First-principles data

dolomite-type BaTi(BO3)2 by GW (G0W0 from r²SCAN) → computed direct band gap 5.00 eV, renormalisation factor Z at the valence-band maximum 0.75, CBM quasiparticle weight Z 0.73, computed Eg (with SOC) 5.00 eV, computed direct gap Eg,dir with spin-orbit coupling included 5.00 eV
hexagonal CaAg2 (P6/mmm) by GGA-PBEsol → lowest zone-centre optic mode frequency (negative when imaginary) 60.90 cm^-1
kesterite Cu2CdGeS4 (I-4) by vdW-DF-cx (remark: doubtful: it includes the strain energy of another functional's geometry) → formation energy -0.47 eV atom⁻¹
hexagonal SrPdAu4 (P-6m2) by r²SCAN → bulk modulus K 110 GPa
orthorhombic La2Pd9Al (Cmmm) by r²SCAN → ρλ product along the least favorable axis 27.0 ×10⁻¹⁶ Ω m²
orthorhombic SrBr2·H2O (Pnma) by r²SCAN → ω_max 3698 cm^-1, ωLO,max at Γ 3698 cm^-1, mean vibrational frequency 654 cm^-1, Debye temperature from the mean phonon frequency 1254 K, width of the widest forbidden frequency range between phonon bands 2007 cm^-1, zero-point energy (ZPE) 121.6 meV atom⁻¹
A15 W (111)/hexagonal MoTe2 (0001) interface by r²SCAN+rVV10 (remark: this method failed a lab check: work of separation) → interfacial work of separation 2.08 J/m^2
NaMoF4 (P21/c) by r²SCAN+U → magnitude of CQ(Mo) 2.77 MHz, highest Mo NQR frequency 0.825 MHz